Computed values

DFT-r2SCAN gives NaAlO2 in P41212, No. 92 an elastic stiffness constant C11 of 110 GPa, an elastic stiffness constant C12 of 51.2 GPa, an elastic stiffness constant C13 of 83.0 GPa, an elastic stiffness constant C33 of 169 GPa, an elastic stiffness constant C44 of 68.2 GPa and an elastic stiffness constant C66 of 41.6 GPa. r2SCAN+U gives Pr2NiZrO6 in P21/c, No. 14 an elastic stiffness constant C11 of 266 GPa, an elastic stiffness constant C12 of 132 GPa, an elastic stiffness constant C13 of 115 GPa, an elastic stiffness constant C22 of 240 GPa, an elastic stiffness constant C23 of 121 GPa and an elastic stiffness constant C33 of 244 GPa. DFT-r2SCAN predicts that Cu2SiSe4 in I-42m, No. 121 has an elastic stiffness constant C11 of 45.3 GPa, an elastic stiffness constant C12 of 32.4 GPa, an elastic stiffness constant C13 of 43.2 GPa, an elastic stiffness constant C33 of 71.2 GPa, an elastic stiffness constant C44 of 21.5 GPa and an elastic stiffness constant C66 of 16.5 GPa. DFT-r2SCAN gives BaMg4Pd in Pmma, No. 51 an elastic stiffness constant C44 of 23.5 GPa, an elastic stiffness constant C55 of 16.3 GPa and an elastic stiffness constant C66 of 27.9 GPa. r2SCAN+U predicts that CaCrF5 in C2/c, No. 15 has an elastic stiffness constant C44 of 38.7 GPa, an elastic stiffness constant C55 of 64.1 GPa, an elastic stiffness constant C66 of 18.9 GPa, an elastic stiffness constant C15 of 61.7 GPa, an elastic stiffness constant C25 of -19.3 GPa and an elastic stiffness constant C35 of -27.3 GPa. r2SCAN+U gives MnFeTi2O6 in P1, No. 1 an elastic stiffness constant C24 of 9.2 GPa, an elastic stiffness constant C25 of -1.3 GPa, an elastic stiffness constant C26 of 0.6 GPa, an elastic stiffness constant C34 of 0.7 GPa, an elastic stiffness constant C35 of -9.2 GPa and an elastic stiffness constant C36 of 0.3 GPa. DFT-r2SCAN gives Pd2Cu5Ag in I4/mmm, No. 139 an elastic stiffness constant C11 of 237 GPa, an elastic stiffness constant C12 of 97.3 GPa, an elastic stiffness constant C13 of 145 GPa, an elastic stiffness constant C33 of 178 GPa, an elastic stiffness constant C44 of 78.7 GPa and an elastic stiffness constant C66 of 38.9 GPa. DFT-r2SCAN gives ordered ZnTe0.5S0.5 in Cm, No. 8 an elastic stiffness constant C46 of 8.3 GPa. r2SCAN+U gives MnPd3O6 in Cmmm, No. 65 an elastic stiffness constant C44 of 29.7 GPa, an elastic stiffness constant C55 of 60.9 GPa and an elastic stiffness constant C66 of 101 GPa. r2SCAN+U predicts that ZnNiCr4O8 in Cm, No. 8 has an elastic stiffness constant C46 of 8.5 GPa. r2SCAN+U gives KFeTeO6 in P312, No. 149 an elastic stiffness constant C11 of 173 GPa, an elastic stiffness constant C12 of 72.0 GPa, an elastic stiffness constant C13 of 21.5 GPa, an elastic stiffness constant C33 of 51.4 GPa, an elastic stiffness constant C44 of 16.3 GPa and an elastic stiffness constant C15 of 6.5 GPa. DFT-r2SCAN gives Y2AgZn3Al4 in P-4m2, No. 115 an elastic stiffness constant C11 of 138 GPa, an elastic stiffness constant C12 of 45.5 GPa, an elastic stiffness constant C13 of 70.9 GPa, an elastic stiffness constant C33 of 129 GPa, an elastic stiffness constant C44 of 56.5 GPa and an elastic stiffness constant C66 of 52.4 GPa. DFT-r2SCAN gives Zn5Ga in Amm2 an elastic stiffness constant C11 of 57.8 GPa, an elastic stiffness constant C12 of 49.1 GPa, an elastic stiffness constant C13 of 58.3 GPa, an elastic stiffness constant C22 of 162 GPa, an elastic stiffness constant C23 of 66.7 GPa and an elastic stiffness constant C33 of 169 GPa. DFT-r2SCAN gives LaPdAgSn2 in P4/nmm, No. 129 an elastic stiffness constant C11 of 134 GPa, an elastic stiffness constant C12 of 48.3 GPa, an elastic stiffness constant C13 of 76.8 GPa, an elastic stiffness constant C33 of 118 GPa, an elastic stiffness constant C44 of 34.6 GPa and an elastic stiffness constant C66 of 29.8 GPa. DFT-r2SCAN gives La2AgZn4Al3 in P-4m2, No. 115 an elastic stiffness constant C11 of 140 GPa, an elastic stiffness constant C12 of 28.6 GPa, an elastic stiffness constant C13 of 61.0 GPa, an elastic stiffness constant C33 of 115 GPa, an elastic stiffness constant C44 of 49.5 GPa and an elastic stiffness constant C66 of 38.8 GPa. DFT-r2SCAN gives Ba2CaRuO6 in Fm-3m, No. 225 an elastic stiffness constant C11 of 223 GPa, an elastic stiffness constant C12 of 72.2 GPa and an elastic stiffness constant C44 of 51.7 GPa. DFT-r2SCAN predicts that CoGaGe in Pnma, No. 62 has an elastic stiffness constant C11 of 248 GPa, an elastic stiffness constant C12 of 70.1 GPa, an elastic stiffness constant C13 of 115 GPa, an elastic stiffness constant C22 of 156 GPa, an elastic stiffness constant C23 of 90.1 GPa and an elastic stiffness constant C33 of 206 GPa. DFT-r2SCAN gives Ba2Pt4Ga3Ge in P-4m2, No. 115 an elastic stiffness constant C11 of 137 GPa, an elastic stiffness constant C12 of 68.5 GPa, an elastic stiffness constant C13 of 76.5 GPa, an elastic stiffness constant C33 of 122 GPa, an elastic stiffness constant C44 of 34.2 GPa and an elastic stiffness constant C66 of 0.5 GPa. DFT-r2SCAN predicts that SrO2 in I4/mmm, No. 139 has an elastic stiffness constant C11 of 178 GPa, an elastic stiffness constant C12 of 68.3 GPa, an elastic stiffness constant C13 of 41.6 GPa, an elastic stiffness constant C33 of 135 GPa, an elastic stiffness constant C44 of 36.0 GPa and an elastic stiffness constant C66 of 67.9 GPa. DFT-r2SCAN predicts that La2CoNi2 in Immm, No. 71 has an elastic stiffness constant C44 of 5.7 GPa, an elastic stiffness constant C55 of 3.1 GPa and an elastic stiffness constant C66 of 42.4 GPa. r2SCAN+rVV10 gives Ba5P8 in C2/m an elastic stiffness constant C46 of 7.9 GPa. DFT-r2SCAN gives V9Mo2 in C2/m, No. 12 an elastic stiffness constant C11 of 239 GPa, an elastic stiffness constant C12 of 176 GPa, an elastic stiffness constant C13 of 179 GPa, an elastic stiffness constant C22 of 253 GPa, an elastic stiffness constant C23 of 167 GPa and an elastic stiffness constant C33 of 237 GPa. DFT-r2SCAN predicts that La3Mg2Ga9 in Immm, No. 71 has an elastic stiffness constant C11 of 140 GPa, an elastic stiffness constant C12 of 51.0 GPa, an elastic stiffness constant C13 of 37.4 GPa, an elastic stiffness constant C22 of 93.5 GPa, an elastic stiffness constant C23 of 45.4 GPa and an elastic stiffness constant C33 of 110 GPa. DFT-r2SCAN predicts that Dy2RhSi3 in P63/mmc, No. 194 has an elastic stiffness constant C11 of 273 GPa, an elastic stiffness constant C12 of 90.9 GPa, an elastic stiffness constant C13 of 51.1 GPa, an elastic stiffness constant C33 of 156 GPa and an elastic stiffness constant C44 of 67.9 GPa.